r²SCAN+rVV10 run on trigonal InHfTe2 (P-3m1) finished: plasma frequency ωp = 3.84 eV, rms Fermi velocity ⟨v_F²⟩^(1/2) = 6.76 ×10⁵ m/s, bulk resistivity × electron mean free path = 23.3 ×10⁻¹⁶ Ω m², smallest principal plasma frequency = 3.25 eV, maximum plasma frequency = 4.10 eV, product of resistivity and electron mean free path along the most favourable axis = 20.3 ×10⁻¹⁶ Ω m²
r²SCAN+D3(BJ) run on TlSe-type InGaSe2 (I4/mcm), at 2 GPa finished: volume = 23.9 Å³ per atom
r²SCAN run on Sr5Pd2Ga (I4/mcm) finished: volume = 32.5 Å³ per atom
r²SCAN run on tetragonal NdCo2As2 (I4/mmm) finished: color coordinate L* = 72, CIELAB a* = 2, CIE b* = 3, CIELAB chroma = 3